{"formula": "t-Se", "xc": "r2SCAN+D3", "cell volume (3 atoms) [Å³]": 81.33}
{"formula": "MgCu2SnSeTe3", "sg": "Cm", "xc": "r2SCAN", "cell volume [Å³]": 454.4, "number of atoms in the cell": 16}
{"formula": "H₃NaO₆Se₂", "sg": "#14", "xc": "vdW-DF3-opt2", "cell volume [Å³]": 277.2, "number of formula units Z": 2}
{"formula": "AlAsO3", "sg": "Pnma", "xc": "r2SCAN+rVV10", "cell volume (Z = 4) [Å³]": 195.6}
{"formula": "InTiWN2", "sg": "Cmcm", "xc": "r2SCAN", "cell volume [Å³]": 1655, "number of formula units Z": 24}
{"formula": "Si₉Sn", "sg": "#160", "xc": "PBE", "cell volume (hexagonal axes, 30 atoms) [Å³]": 652.7}
{"formula": "Sc2TiN3", "sg": "I4/mmm", "xc": "r2SCAN", "cell volume (12 atoms) [Å³]": 127.9}
{"formula": "mu-Fe₇Ta₆", "xc": "PBE", "cell volume (hexagonal axes, Z = 3) [Å³]": 548.0, "volume per atom [Å³]": 14.05}
{"formula": "EuO₃Ti", "sg": "#221", "xc": "r2SCAN", "cell volume [Å³]": 59.30, "number of atoms in the cell": 5, "volume per atom [Å³]": 11.86}
{"formula": "Ba₂Ga₂HgO₆", "sg": "#166", "xc": "PBEsol", "cell volume (hexagonal axes) [Å³]": 559.9, "number of formula units Z": 3}
{"formula": "CaCuO₆Pt₂", "sg": "#65", "xc": "r2SCAN", "cell volume (20 atoms) [Å³]": 231.0}
{"formula": "Ca₂GeHg", "sg": "#139", "xc": "SCAN", "cell volume [Å³]": 198.8, "number of atoms in the cell": 8, "volume per atom [Å³]": 24.85}
{"formula": "PbPd₂", "sg": "#194", "xc": "r2SCAN", "cell volume (Z = 2) [Å³]": 108.1}
{"formula": "Ag16PbBe8Ge7O32", "sg": "I-4", "xc": "HSE06", "cell volume (128 atoms) [Å³]": 1544}
{"formula": "ScBN2", "sg": "R-3m", "xc": "PBEsol", "cell volume (hexagonal axes, Z = 3) [Å³]": 98.87}
{"formula": "SSe₂TeZn₄", "sg": "#25", "xc": "PET-OMAD-S (machine-learned potential)", "cell volume [Å³]": 182.5, "number of formula units Z": 1}